formula	space group	functional	remark	result
AlSiCN	Pmn2_1, No. 31	HSE06	-	calculated band-gap energy 4.02 eV
LiAsN2	I-42d, No. 122	r²SCAN	-	total (electronic + ionic) dielectric constant 8.9
C35H38O5	P1, No. 1	r2SCAN+rVV10	-	m_h* (15° from b) 9.3 m_0; hole effective mass m_h* at 13° from the (001) normal 17 m_0; effective mass of holes at 16° to the bc-plane normal 41 m_0
ScZn2SbO6	R3, No. 146	r²SCAN	signs depend on the cell's orientation	e11 -0.14 C m⁻²; e14 -0.08 C m⁻²; e15 -0.43 C m⁻²; e22 0.06 C m⁻²; e31 -1.09 C m⁻²; e33 -0.27 C m⁻²
Rb2K3CuAs2	P63/mmc	r2SCAN+rVV10	-	conduction-band effective mass 0.26 m_0
Pt3LaB	P4mm, No. 99	PBEsol	without LO-TO splitting	maximum zone-center phonon frequency (no LO-TO splitting) 574 cm⁻¹
P-4m2 Si3Ge(112) [diamond structure (110)] on I-42d MgGeP2(110)	-	r2SCAN+rVV10	not checked against measurements	valence band offset ΔE_v (positive if lower in MgGeP2) 0.96 eV; conduction band offset ΔE_c (positive if lower in MgGeP2) -0.27 eV
MgSeO4	Cmce, No. 64	r²SCAN	-	energy above hull (E_hull) 59 meV atom⁻¹; atomization energy per atom 4.11 eV per atom; mass per unit volume 3.96 g/cm^3